First-principles data

Crystal & Symmetry & System & Functional & Result \\
\hline
P-copper(I) tetrathiomolybdate & - & hole carriers & HSE06+SOC & peak τ-scaled power factor σS²/τ at 300 K 17 ×10¹⁰ W/(m K² s); peak τ-scaled power factor σS²/τ at 600 K 42 ×10¹⁰ W/(m K² s); peak τ-scaled power factor σS²/τ at 900 K 61 ×10¹⁰ W/(m K² s) \\
cubic Y2ZnIn & Fm-3m, cubic & - & CHGNet 0.3.0 (machine-learned potential) & atomic volume 25.1 A^3/atom \\